Calculated properties

Br3CsLiTl (space group P21/m)
functional: r2SCAN+rVV10
ΔE_hull: 48 meV atom⁻¹
energy of cohesion: 3.07 eV/atom
ρ_calc: 4.21 g/cc
formation energy E_f calculated with spin–orbit coupling (SOC): -1.506 eV/atom

potassium hydrosulfide (space group P21/m)
functional: r²SCAN
ΔE_hull: 0.0 meV atom⁻¹
energy of cohesion: 2.96 eV/atom
ρ_calc: 1.73 g/cc
experimental value: KSH (B22, R-3m): density = 1.71 g/cm³

LiCm(CO3)2 (space group C2/c)
functional: r²SCAN
ΔE_hull: 0.0 meV atom⁻¹
energy of cohesion: 6.02 eV/atom
ρ_calc: 5.75 g/cc
M_tot: 7 μB per formula unit
formation energy E_f calculated with spin–orbit coupling (SOC): -2.244 eV/atom

C4H6CdClN3O3S (space group P-1)
functional: r2SCAN+rVV10
ΔE_hull: 205 meV atom⁻¹
energy of cohesion: 4.38 eV/atom
ρ_calc: 2.69 g/cc

AgAl2AuTe4 (space group I-42m)
functional: r2SCAN+rVV10
ΔE_hull: 53 meV atom⁻¹
energy of cohesion: 3.38 eV/atom
ρ_calc: 6.03 g/cc
formation energy E_f calculated with spin–orbit coupling (SOC): -0.309 eV/atom

CoLi3MnO5 (space group C2/m)
functional: r2SCAN+U
ΔE_hull: 18 meV atom⁻¹
ρ_calc: 4.39 g/cc

CaCuGaLaO5 (space group Cm)
functional: r²SCAN
ΔE_hull: 42 meV atom⁻¹
energy of cohesion: 5.50 eV/atom
ρ_calc: 5.56 g/cc

Ba8As3PBr4 (space group R-3m)
functional: r2SCAN+rVV10
ΔE_hull: 1 meV atom⁻¹
energy of cohesion: 4.16 eV/atom
ρ_calc: 4.60 g/cc

BCl2H4KZn (space group P21/m)
functional: r²SCAN
ΔE_hull: 25 meV atom⁻¹
energy of cohesion: 3.05 eV/atom
ρ_calc: 2.03 g/cc

Cd2Na3O6Sb (space group C2/m)
functional: r²SCAN
ΔE_hull: 0.0 meV atom⁻¹
energy of cohesion: 3.75 eV/atom
ρ_calc: 5.64 g/cc
formation energy E_f calculated with spin–orbit coupling (SOC): -1.668 eV/atom

BeGeRb2Se4 (space group Fddd)
functional: r2SCAN+rVV10
ΔE_hull: 29 meV atom⁻¹
energy of cohesion: 3.53 eV/atom
ρ_calc: 3.98 g/cc

Hg3HfSe2F6 (space group P-3m1)
functional: r²SCAN
ΔE_hull: 0.0 meV atom⁻¹
energy of cohesion: 3.82 eV/atom
ρ_calc: 7.53 g/cc
formation energy E_f calculated with spin–orbit coupling (SOC): -2.307 eV/atom

barbosalite (Fe3H2O10P2)
functional: r2SCAN+U
ΔE_hull: 0.0 meV atom⁻¹
ρ_calc: 3.63 g/cc
experimental value: density = 3.6 g/cm³ (barbosalite, natural mineral, minor Mn)

Br2ClI2Nb (space group P-1)
functional: r2SCAN+rVV10
ΔE_hull: 8 meV atom⁻¹
energy of cohesion: 3.25 eV/atom
ρ_calc: 4.50 g/cc
formation energy E_f calculated with spin–orbit coupling (SOC): -0.917 eV/atom

C5H5Cl2N3 (space group Iba2)
functional: r2SCAN+rVV10
ΔE_hull: 211 meV atom⁻¹
energy of cohesion: 4.65 eV/atom
ρ_calc: 1.83 g/cc

CdCl9Cs3Cu2 (space group C2/m)
functional: r2SCAN+U+rVV10
ΔE_hull: 41 meV atom⁻¹
ρ_calc: 4.07 g/cc

B3F12Gd (space group P63/m)
functional: r²SCAN
ΔE_hull: 0.0 meV atom⁻¹
energy of cohesion: 5.47 eV/atom
ρ_calc: 3.54 g/cc

HfMgPd2Sb2 (space group I-42d)
functional: r²SCAN
ΔE_hull: 0.0 meV atom⁻¹
energy of cohesion: 4.34 eV/atom
ρ_calc: 8.66 g/cc
formation energy E_f calculated with spin–orbit coupling (SOC): -0.780 eV/atom

BaO8P2Zn2 (space group R-3)
functional: r²SCAN
ΔE_hull: 25 meV atom⁻¹
energy of cohesion: 5.14 eV/atom
ρ_calc: 4.81 g/cc

BaF5Pd (space group C2/c)
functional: r²SCAN
ΔE_hull: 15 meV atom⁻¹
energy of cohesion: 4.19 eV/atom
ρ_calc: 5.45 g/cc

C10H10BrF6N2P (space group P21/c)
functional: r2SCAN+rVV10
ΔE_hull: 221 meV atom⁻¹
energy of cohesion: 4.71 eV/atom
ρ_calc: 1.97 g/cc

MnScSe3 (space group C2/m)
functional: r²SCAN
ΔE_hull: 99 meV atom⁻¹
energy of cohesion: 4.25 eV/atom
ρ_calc: 4.85 g/cc

C13H12N4O (space group P-1)
functional: r2SCAN+rVV10
ΔE_hull: 264 meV atom⁻¹
energy of cohesion: 5.03 eV/atom
ρ_calc: 1.43 g/cc

HoPm3Rb4S8 (space group R-3m)
functional: r2SCAN+rVV10
ΔE_hull: 4 meV atom⁻¹
ρ_calc: 4.43 g/cc